{"compound": "GeTeSe", "space_group": "#14", "method": "r2SCAN+D4", "net magnetic moment [μB per formula unit]": 0.00}
{"compound": "Mn3Ga2C", "space_group": "#213", "method": "r2SCAN meta-GGA", "net magnetic moment [μB per formula unit]": 0.00}
{"compound": "Cs2TlSbBr6", "space_group": "#225", "method": "HSE06 hybrid DFT", "net magnetic moment [μB per formula unit]": 0.00}
{"compound": "MnFe2Ge2", "space_group": "#51", "method": "r2SCAN meta-GGA", "net magnetic moment [μB per formula unit]": 0.00}
{"compound": "K2W4O13", "space_group": "#5", "method": "r2SCAN meta-GGA", "net magnetic moment [μB per formula unit]": 0.00}
{"compound": "MoCoP", "space_group": "#62", "method": "r2SCAN meta-GGA", "net magnetic moment [μB per formula unit]": 0.14}
{"compound": "CdCr2SnO6", "space_group": "#146", "method": "PBEsol+U", "remark": "other calculations of this phase find no net moment", "net magnetic moment [μB per formula unit]": 6.0}
{"compound": "CaScIrO6", "space_group": "P-31c", "method": "r2SCAN meta-GGA", "net magnetic moment [μB per formula unit]": 2.00}
{"compound": "K4WO4Te", "space_group": "#6", "method": "r2SCAN+rVV10", "net magnetic moment [μB per formula unit]": 0.00}
{"compound": "LiCuAl2S4", "space_group": "#7", "method": "DFT (PBE)", "net magnetic moment [μB per formula unit]": 0.00}
{"compound": "NaAgCl4", "space_group": "P-1", "method": "r2SCAN+rVV10", "net magnetic moment [μB per formula unit]": 0.00}
{"compound": "Rh3Pb2Bi", "space_group": "#189", "method": "r2SCAN meta-GGA", "net magnetic moment [μB per formula unit]": 0.00}
{"compound": "ThFeNi2Pt2", "space_group": "#38", "method": "r2SCAN meta-GGA", "net magnetic moment [μB per formula unit]": 3.61}
{"compound": "Zr6Ga2C", "space_group": "#14", "method": "r2SCAN meta-GGA", "remark": "the magnetic order is undecided", "net magnetic moment [μB per formula unit]": 1.11}
{"compound": "MnFe3Ga2", "space_group": "#15", "method": "r2SCAN meta-GGA", "net magnetic moment [μB per formula unit]": 9.94}
{"compound": "Mg3MnSe2Te2", "space_group": "#160", "method": "TM", "remark": "not the ground state", "net magnetic moment [μB per formula unit]": 5.00}
{"compound": "GaSnO3", "space_group": "#162", "method": "r2SCAN meta-GGA", "net magnetic moment [μB per formula unit]": 0.00}
{"compound": "CoCu3", "space_group": "C2/m", "method": "HSE06 hybrid DFT", "remark": "another spin order may be lower", "net magnetic moment [μB per formula unit]": 2.01}
{"compound": "GeSe3S", "space_group": "#4", "method": "r2SCAN+rVV10", "net magnetic moment [μB per formula unit]": 0.00}
{"compound": "Ni30OsSi9", "space_group": "I4/m", "method": "r2SCAN meta-GGA", "remark": "the magnetic order is undecided", "net magnetic moment [μB per formula unit]": 3.14}
{"compound": "A15 Nb3Au", "method": "AM05", "net magnetic moment [μB per formula unit]": 0.00}
{"compound": "VPd2Cu", "space_group": "#47", "method": "r2SCAN meta-GGA", "net magnetic moment [μB per formula unit]": 0.00}
{"compound": "RbMg6(BF4)F12", "space_group": "#12", "method": "DFT (PBEsol)", "net magnetic moment [μB per formula unit]": 0.00}
{"compound": "FrTiBr3", "space_group": "#12", "method": "r2SCAN+U+rVV10", "net magnetic moment [μB per formula unit]": 0.00}